First-principles data

[vdW-DF3-opt2] indium niobium molybdenum sulfide In2NbMoS4 in #25: total magnetic moment per formula unit = 0.00 μB
[HSE06+D3] platinum sulfide PtS2 in #164: total magnetic moment = 0.00 μB/formula unit
[r2SCAN] dysprosium manganese germanide DyMn6Ge6 in #191 (remark: 4f moments left out): total magnetic moment = 0.00 μB per formula unit
[r2SCAN] NaIrIn4 intermetallic in #69: total magnetic moment = 0.00 μB per formula unit
[r2SCAN+rVV10] CsPO3 in #4: net magnetic moment = 0.00 μB/formula unit
[HSEsol] Mg7Cd16ZnSe16S8 in #6: magnetic moment = 0.00 μB/formula unit
[r2SCAN] Sc2Fe3Os intermetallic in #194: magnetic moment = 6.10 μB/formula unit
[r2SCAN] Pd2PtNi3 in R-3m (remark: another spin order may be lower): total spin moment = 3.55 μB/formula unit
[r2SCAN] Zr5Al4 in P63/mcm: total magnetic moment = 0.00 μB per formula unit
[r2SCAN-L] Cr4Fe in I4/m (remark: another spin order may be lower): net magnetic moment = 2.09 μB/formula unit
[r2SCAN] lanthanum nickel zinc silicide La2Ni3ZnSi4 in #115: total magnetic moment = 0.00 μB per formula unit
[r2SCAN] Be3GeAs2Te2 in #115: total magnetic moment = 0.00 μB/formula unit
[PBE] LaGa3 intermetallic in #194: total magnetic moment per formula unit = 0.00 μB
[r2SCAN] MnZnO2 in P-6m2 (remark: not the ground state): magnetic moment = 4.97 μB/formula unit
[r2SCAN+rVV10] V2ClF5 in C2/m: net magnetic moment = 0.00 μB per formula unit
[r2SCAN] yttrium hafnium nitride Y3HfN4 in #221: net magnetic moment = 0.00 μB/formula unit